First-principles data

Pt-Zn-Sn compound PtZn2Sn (#194) by PET-OMat-S (machine-learned potential) => conventional cell volume (Z = 2) 147.5 Å³
Cd2ZnSe3 (cadmium zinc selenide) (#44) by DFT-LDA => unit-cell volume (Z = 2) 300.3 Å³
Na-Zn-Al compound Na2Zn7Al (#115) by DFT (PBEsol) => cell volume 179.7 Å³, number of formula units Z 1, volume per atom 17.97 Å³
CaNiGe2 (calcium nickel germanide) (#63) by r2SCAN meta-GGA => unit cell volume (Z = 4) 291.4 Å³
Fe-Pd-Pt compound FePd14Pt (#38) by r2SCAN meta-GGA => volume of the unit cell (32 atoms) 475.5 Å³, volume per atom 14.86 Å³
NaHf20Al5Te10 (sodium hafnium aluminum telluride) (#83) by r2SCAN+rVV10 => unit-cell volume (36 atoms) 875.2 Å³, volume per atom 24.31 Å³
Ga4N2PAs (I-42m) by PET-MAD-S 1.6 (machine-learned potential) => cell volume 255.5 Å³, number of formula units Z 2
Dy2Re2Si2B (#12) by r2SCAN meta-GGA => conventional cell volume 242.9 Å³, number of atoms in the cell 14, volume per atom 17.35 Å³
Zn2GeSiAs4 (I-4) by r2SCAN meta-GGA => unit-cell volume (16 atoms) 351.8 Å³
MgSnP2 (magnesium tin phosphide) (#122) by r2SCAN meta-GGA => cell volume 400.3 Å³, number of atoms in the cell 16, volume per atom 25.02 Å³
La-Ti-Rh compound LaTi2Rh2 (#69) by r2SCAN meta-GGA => unit-cell volume 398.6 Å³, number of formula units Z 4
Cd3Zn2S2Te3 (#44) by r2SCAN meta-GGA => volume of the conventional unit cell 565.5 Å³, number of formula units Z 2
Li2TiN2 (P-3m1) by r2SCAN meta-GGA => unit-cell volume (Z = 1) 43.70 Å³
Ni6Zn5Al (P2/m) by r2SCAN meta-GGA => unit-cell volume (12 atoms) 139.1 Å³
CaAlSi4 (calcium aluminum silicide) (#166) by r2SCAN meta-GGA => unit cell volume (hexagonal axes) 764.6 Å³, number of atoms in the cell 36, volume per atom 21.24 Å³
CsCu3Te3 (cesium copper telluride) (#223) by r2SCAN+rVV10 => cell volume V 381.2 Å³, number of formula units Z 2, volume per atom 27.23 Å³
Ti4Pd3PtGe4 (titanium palladium platinum germanide) (#215) by BEEF-vdW => unit cell volume 215.0 Å³, number of formula units Z 1
Gd-Sn-Al compound GdSnAl3 (#107) by LDA+U => unit cell volume (10 atoms) 211.0 Å³
V (Im-3m) by DFT (PBE) => unit-cell volume 26.95 Å³, number of atoms in the cell 2
zinc-blende aluminum arsenide (#216) by B3LYP => unit cell volume (8 atoms) 188.7 Å³
ordered Ba0.5Sr0.5Au2 (#71) by r2SCAN+rVV10 => unit cell volume (12 atoms) 315.0 Å³
Cs2NbPAs (#71) by SevenNet-l3i5 (machine-learned potential) (remark: doubtful: it relaxed to a cell whose proportions differ from the given one's by over 8%) => unit-cell volume 436.2 Å³, number of atoms in the cell 10
Zr-Cu-Al compound ZrCuAl (#74) by AM05 => unit cell volume 190.3 Å³, number of atoms in the cell 12
Pt-Al compound Pt5Al (#65) by r2SCAN meta-GGA => cell volume 179.2 Å³, number of atoms in the cell 12